[DFT (r2SCAN)] monoclinic K3Ho(PO4)2 [P21/m]: K RMS displacement per axis at 298 K = 0.112 Å, Ho RMS displacement per axis at 298 K = 0.076 Å, P RMS displacement per axis at 298 K = 0.073 Å, O RMS displacement per axis at 298 K = 0.104 Å
[r2SCAN+rVV10] triclinic NbS2F2 [P-1]: Nb RMS displacement per axis at 298 K = 0.079 Å, S RMS displacement per axis at 298 K = 0.104 Å, F RMS displacement per axis at 298 K = 0.101 Å